Calculated properties

r²SCAN run on LiMgPdF6 (space group P42nm) finished: electron mass m* in the basal (ab) plane = 1.8 m_0
r2SCAN+U run on MnCrO3 (space group P-1) finished: electron effective mass along a direction 13° from [001] = 2.6 m_0, electron effective mass at 15° from [110] = 4.4 m_0, electron effective mass at 15° from [1−10] = 12 m_0
r2SCAN+rVV10 run on ScGaBr4 (space group C2/m) finished: m_e* along b = 0.60 m_0
r2SCAN+rVV10 run on C10H4F4O2 (space group P-1, No. 2) finished: electron effective mass at 18° from [11−1] = 1.1 m_0, electron effective mass at 16° from [111] = 2.9 m_0, conduction-band effective mass at 16° from the a axis = 3.0 m_0